When NaLiCa$_{2}$Lu$_{2}$Si$_{2}$O$_{8}$F$_{4}$(112) surface (#142) is calculated with r²SCAN, the surface energy γ is 1.36 J/m².

When orthorhombic dysprosium aluminate is calculated with r²SCAN, the phonon free energy F$_{ph}$(50 K) is 74 meV per atom, the phonon free energy F$_{ph}$(100 K) is 73 meV per atom, the phonon free energy F$_{ph}$(200 K) is 66 meV per atom, the phonon free energy F$_{ph}$(298 K) is 53 meV per atom, the phonon free energy F$_{ph}$(600 K) is -23 meV per atom and the phonon free energy F$_{ph}$(1000 K) is -179 meV per atom.

When HfTa$_{3}$Mn$_{4}$ (#123) is calculated with r²SCAN, the saturation magnetization is 0.023 T and the electron spin polarisation at ε$_{F}$ is -44 %.

When CuMn$_{2}$(PO$_{4}$)$_{2}$ (#2) is calculated with r2SCAN+U and HSE06, the electronic contribution to the dielectric constant is 3.05, the ionic contribution to the dielectric constant is 4.01, the RI is 1.75, the linear birefringence is 0.128, the below-gap reflectance is 0.074 and the electronic polarisability is 14.9 Å³ per formula unit.

We ran r2SCAN with spin–orbit coupling on CB electrons in AgCN$_{4}$H$_{4}$ (#2) and found that its absolute Seebeck coefficient S(T = 300 K) at doping level N = 1e+18 cm⁻³ is -586 μV/K, its absolute Seebeck coefficient S(T = 300 K) at doping level N = 1e+19 cm⁻³ is -389 μV/K, its absolute Seebeck coefficient S(T = 300 K) at doping level N = 1e+20 cm⁻³ is -204 μV/K and its absolute Seebeck coefficient S(T = 300 K) at doping level N = 1e+21 cm⁻³ is -88 μV/K.

We ran rVV10 on rock salt uranium monoxide and found that its U spin moment is 1.63 μB.

We ran r2SCAN with HSE06 band edges on a N dopant on an O site (NO) in lithium niobite (LiNbO$_{2}$) (#160) (at (0, 0, 0.59), Wyckoff 3a) and found that its charge-state transition level (0/-) referenced to the VBM is 0.05 eV and its charge-state transition level (0/-) under the CBM is 2.40 eV.

When Cs2NaGdCl6 (Fm-3m) is calculated with r2SCAN+rVV10, the Gd–Cl nearest-neighbor distance is 2.65 Å, the Na–Cl nearest-neighbor distance is 2.70 Å and the Cs–Cl nearest-neighbor distance is 3.78 Å.

When PdAu$_{2}$Zn (#99) is calculated with PET-OMat-S (machine-learned potential), the V/N is 16.3 Å^3/atom.

We ran r²SCAN on ZrTi2Co2 (Cmc21) and found that its plasma energy ħω_p is 2.35 eV, its root-mean-square Fermi velocity is 1.95 ×10⁵ m/s, its interconnect figure of merit ρλ is 18.8 ×10⁻¹⁶ Ω m², its lowest plasma frequency ω$_{p}$ is 1.93 eV, its largest principal plasma frequency is 2.99 eV and its product of resistivity and electron mean free path along the most favourable axis is 12.1 ×10⁻¹⁶ Ω m².

We ran DD-PBE0 on C14H12Cl6Si2 (P-1) and found that its calculated minimum direct band gap is 6.833 eV.

When F at the S position in tetragonal DyPS4 (I41/acd) (32g site at (0.09, 0.11, 0.0)) is calculated with DD-RSH-CAM (remark: 4f levels left out), the charge-state transition level (+/-) referenced to the VBM is 2.20 eV and the charge-state transition level (+/-) under the CBM is 1.51 eV.

We ran HSE on Hf3Ni2Pd2P4 (Pm) and found that its calculated E$_{g}$^SOC is 0.00 eV.

We ran r²SCAN on MgZn$_{3}$S$_{3}$Se (#38) ((001) in-plane biaxial strain of -3%) and found that its minimum optical phonon frequency ω$_{min}$ at the Γ point (imaginary modes negative) is 60.49 cm⁻¹, its average high-frequency dielectric constant is 5.224 and its long-wavelength refractive index n$_{∞}$ averaged over polarisation directions is 2.286.

We ran r²SCAN on La$_{4}$CoZn (#216) and found that its mean atoms-in-molecules (AIM) basin volume for La is 28.6 Å^3, its mean atoms-in-molecules (AIM) basin volume for Co is 23.6 Å^3 and its mean atoms-in-molecules (AIM) basin volume for Zn is 27.6 Å^3.

When SrLaFeTiO6 (F-43m) is calculated with r2SCAN+U (remark: has imaginary modes; without LO-TO splitting), the maximum zone-center phonon frequency (no LO-TO splitting) is 820 cm⁻¹.

We ran r²SCAN on Ce$_{3}$EuErN$_{5}$ (#166) (remark: 4f moments left out; the magnetic order is undecided) and found that its magnetic moment is 0.83 μ_B/atom.

When Mn$_{4}$CoAu (#131) is calculated with r²SCAN, the magnetic moment is 0.00 μ_B/atom.

We ran r²SCAN on Mg4B2S6O25 (P-3) and found that its B 2p electron count per atom (filled states) is 1.2, its DOS-weighted average of E − E$_{VBM}$ over occupied B 2p states is -7.17 eV, its S 3p electron count per atom (filled states) is 1.2, its DOS-weighted average of E − E$_{VBM}$ over occupied S 3p states is -6.44 eV, its O 2p electron count per atom (filled states) is 5.0 and its DOS-weighted average of E − E$_{VBM}$ over occupied O 2p states is -3.12 eV.

We ran GGA-PBEsol on La$_{2}$Ir$_{3}$NiAs$_{2}$P$_{2}$ (#115) (1/1 SL) and found that its formation energy is -0.91 eV atom⁻¹.

We ran r²SCAN on shandite-type Ni$_{3}$Tl$_{2}$S$_{2}$ and found that its formation energy is -0.34 eV atom⁻¹.

We ran GGA-PBEsol on Sc3In2GaN6 (P2/m) and found that its V/N is 11.4 Å^3/atom.

We ran r2SCAN+DMFT at 600 K with a fixed double counting on Fe$_{2}$Pt (#141) and found that its magnetic-ion contribution to the states at the poorer edge of the DMFT gap (0 if there is no gap or a wide band sets it) is 0.00 % and its average long-lived magnetic moment of the Fe atoms from DMFT is 2.13 μB.

We ran r2SCAN+rVV10 on NbAlSb (P4/nmm) and found that its calculated density is 6.86 g/cc, its energy relative to the most stable decomposition products is 141 meV per atom, its cohesive energy per atom is 4.71 eV atom⁻¹ and its N(E$_{F}$) is 0.49 per eV per atom.

When BiScS$_{3}$ (#11) (at 300 kelvin) is calculated with r2SCAN+rVV10, the median mean free path of heat carriers is 28 nm, the median group velocity of heat-carrying phonons is 2.1 km/s and the median phonon lifetime (heat-carrying modes) is 15 ps.

When the (11-24) surface of LaAuSb (P63/mmc) is calculated with r²SCAN, the surface energy γ is 0.90 J/m².

When Ca2RuIr3Ge4 (P-4m2) is calculated with r²SCAN, the magnitude of C$_{Q}$(Ru) is 76.9 MHz.

We ran r2SCAN+rVV10 on a-Sn$_{0.68}$Al$_{0.18}$In$_{0.14}$O$_{1.84}$ (remark: a learned potential made the glass) and found that its mass density (ρ) is 6.19 g/cc.

We ran r²SCAN on La3Pd4Pt2Si6 (P4mm) and found that its plasma energy ħω_p is 4.30 eV, its root-mean-square Fermi velocity is 5.13 ×10⁵ m/s, its interconnect figure of merit ρλ is 14.5 ×10⁻¹⁶ Ω m², its lowest plasma frequency ω$_{p}$ is 2.21 eV, its largest principal plasma frequency is 5.04 eV and its product of resistivity and electron mean free path along the most favourable axis is 10.9 ×10⁻¹⁶ Ω m².

We ran GGA-PBEsol on Sr$_{2}$ScO$_{3}$F (#129) and found that its V/N is 14.8 Å^3/atom.

When ZnMnSn$_{2}$O$_{6}$ (#146) (at 600 kelvin) is calculated with r2SCAN+U, the phonon frequency below which 50% of the heat is carried for a grain size of 100 nm is 73 cm⁻¹ and the phonon frequency below which 90% of the heat is carried for a grain size of 100 nm is 214 cm⁻¹.

We ran r2SCAN with HSE06 band edges on a C dopant on a N site (CN) in α-triphosphorus pentanitride (#15) (Wyckoff position 8f (0.14, 0.36, 0.9), chemical potentials set by the host's decomposition products) and found that its formation energy (E$_{F}$ = E$_{g}$/2) is 1.10 eV.